crystal & space group & theory & result \\
\hline
TlSr₂NbO₆ & #14 & r2SCAN & Tl root mean square displacement (1D RMSD) at 298 K 0.069 Å; Sr root mean square displacement (1D RMSD) at 298 K 0.090 Å; Nb root mean square displacement (1D RMSD) at 298 K 0.063 Å; O root mean square displacement (1D RMSD) at 298 K 0.097 Å \\
Sr₂Ca₂P₂O & #139 & r2SCAN & Sr root mean square displacement (1D RMSD) at 298 K 0.102 Å; Ca root mean square displacement (1D RMSD) at 298 K 0.095 Å; P root mean square displacement (1D RMSD) at 298 K 0.090 Å; O root mean square displacement (1D RMSD) at 298 K 0.089 Å \\
strontium carbide-II & #15 & r2SCAN & Sr root mean square displacement (1D RMSD) at 298 K 0.111 Å; C root mean square displacement (1D RMSD) at 298 K 0.135 Å \\
Ba₇Bi(BO₃)₆ & #148 & r2SCAN & Ba root mean square displacement (1D RMSD) at 298 K 0.105 Å; Bi root mean square displacement (1D RMSD) at 298 K 0.086 Å; B root mean square displacement (1D RMSD) at 298 K 0.095 Å; O root mean square displacement (1D RMSD) at 298 K 0.119 Å \\
Ni₃Sn₄ & #12 & r2SCAN & Ni root mean square displacement (1D RMSD) at 298 K 0.083 Å; Sn root mean square displacement (1D RMSD) at 298 K 0.080 Å \\
MgZn₃Te₄ & #121 & r2SCAN+rVV10 & Mg root mean square displacement (1D RMSD) at 298 K 0.128 Å; Zn root mean square displacement (1D RMSD) at 298 K 0.127 Å; Te root mean square displacement (1D RMSD) at 298 K 0.110 Å \\
MgSeO₃·2H₂O & #14 & r2SCAN & Mg root mean square displacement (1D RMSD) at 298 K 0.091 Å; H root mean square displacement (1D RMSD) at 298 K 0.168 Å; Se root mean square displacement (1D RMSD) at 298 K 0.086 Å; O root mean square displacement (1D RMSD) at 298 K 0.111 Å \\
Cd₃TeS₂ & #43 & r2SCAN+rVV10 & Cd root mean square displacement (1D RMSD) at 298 K 0.145 Å; Te root mean square displacement (1D RMSD) at 298 K 0.132 Å; S root mean square displacement (1D RMSD) at 298 K 0.125 Å \\